DFT results

r2SCAN run on Fe1 Mo1 P1 [#189] finished: volume of the conventional unit cell (Z = 3) = 109.9 Å³, volume per atom = 12.21 Å³
optB86b-vdW run on Mo1 O36 Pt17 [#164] finished: volume of the conventional unit cell = 638.8 Å³, number of formula units Z = 1
MACE-MPA-0 (machine-learned potential) run on SrS2 [Immm] finished: volume of the conventional unit cell (Z = 2) = 163.9 Å³
PET-MAD-S 1.6 (machine-learned potential) run on Pt1 Te1 [#63] finished: volume of the conventional unit cell = 175.2 Å³, number of formula units Z = 4, volume per atom = 21.90 Å³
r2SCAN run on SrPd2Sb [R-3m] finished: volume of the conventional unit cell (hexagonal axes, Z = 3) = 286.1 Å³
MACE-MPA-0 (machine-learned potential) run on Al2 Ga1 O6 Y1 [#8] finished: volume of the conventional unit cell = 232.3 Å³, number of atoms in the cell = 20
MACE-MPA-0 (machine-learned potential) run on Co1 Ir3 Nb4 [#6] finished: volume of the conventional unit cell = 126.8 Å³, number of atoms in the cell = 8
GFN1-xTB (tight binding) run on Ge15 Si1 [#6] finished: volume of the conventional unit cell = 387.4 Å³, number of atoms in the cell = 16
r2SCAN run on Pd1 Pt1 Ti1 Zn1 [#119] finished: volume of the conventional unit cell (8 atoms) = 116.8 Å³, volume per atom = 14.59 Å³
r2SCAN run on KLiZrS3 [P21/m] finished: volume of the conventional unit cell = 279.0 Å³, number of formula units Z = 2, volume per atom = 23.25 Å³
PBEsol run on K [#225] finished: volume of the conventional unit cell (4 atoms) = 284.4 Å³, volume per atom = 71.09 Å³
PBEsol run on Ca1 F4 Sn1 [#166] finished: volume of the conventional unit cell (hexagonal axes, 18 atoms) = 265.4 Å³
LDA run on Cr3Si-type Nb3Pt finished: volume of the conventional unit cell (Z = 2) = 132.6 Å³, volume per atom = 16.57 Å³
PET-OMat-S (machine-learned potential) run on ZrV3C2N2 [P-6m2] finished: volume of the conventional unit cell = 79.23 Å³, number of atoms in the cell = 8
PW91 run on L12 AuAg3 [Pm-3m] finished: volume of the conventional unit cell = 70.62 Å³, number of atoms in the cell = 4
r2SCAN run on La2 O5 S1 Se1 Zr2 [#63] finished: volume of the conventional unit cell (Z = 4) = 810.5 Å³
PET-MAD-S 1.6 (machine-learned potential) run on Bi1 Hf2 K1 O6 [#146] finished: volume of the conventional unit cell (hexagonal axes) = 420.9 Å³, number of atoms in the cell = 30
r2SCAN+rVV10 run on Cu5 S4 Te1 [#164] finished: volume of the conventional unit cell = 1073 Å³, number of atoms in the cell = 60, volume per atom = 17.88 Å³
r2SCAN run on Ba1 C1 Cu1 F2 O3 [#176] finished: volume of the conventional unit cell (Z = 2) = 198.1 Å³
r2SCAN run on rocksalt InSb finished: volume of the conventional unit cell = 225.8 Å³, number of atoms in the cell = 8
r2SCAN run on Fe6PtPdIr2 [P4mm] (remark: not the ground state; doubtful: it relaxed to a cell whose proportions differ from the given one's by over 8%) finished: volume of the conventional unit cell (Z = 1) = 134.2 Å³
r2SCAN+U run on O3 Tb1 V1 [#62] finished: volume of the conventional unit cell = 227.0 Å³, number of formula units Z = 4
r2SCAN run on Hg1 S3 Zn2 [#43] finished: volume of the conventional unit cell (96 atoms) = 2062 Å³, volume per atom = 21.48 Å³
PBEsol run on Mg1 O4 Sc2 [#160] finished: volume of the conventional unit cell (hexagonal axes, 42 atoms) = 493.4 Å³, volume per atom = 11.75 Å³
LDA+SOC run on Au1 Cu1 Li8 [#88] finished: volume of the conventional unit cell (40 atoms) = 581.3 Å³
PET-MAD-S 1.6 (machine-learned potential) run on CaVAsO6 [P312] finished: volume of the conventional unit cell = 104.9 Å³, number of formula units Z = 1, volume per atom = 11.66 Å³
PET-MAD-S 1.6 (machine-learned potential) run on Cu2 Hf1 Si2 [#139] finished: volume of the conventional unit cell (10 atoms) = 140.0 Å³
r2SCAN run on C1 In1 Sc1 Zr1 [#187] finished: volume of the conventional unit cell (8 atoms) = 147.8 Å³
rVV10 run on Ge1 O2 Pb1 [#129] finished: volume of the conventional unit cell (8 atoms) = 143.2 Å³
r2SCAN run on Al1 In1 Mn2 [#123] finished: volume of the conventional unit cell (4 atoms) = 64.56 Å³, volume per atom = 16.14 Å³
PET-OMat-S (machine-learned potential) run on In1 Mn1 O1 Se1 [#129] finished: volume of the conventional unit cell (Z = 2) = 180.3 Å³
r2SCAN run on Au2 Ir4 K1 Lu2 Sc3 [#123] finished: volume of the conventional unit cell (12 atoms) = 230.6 Å³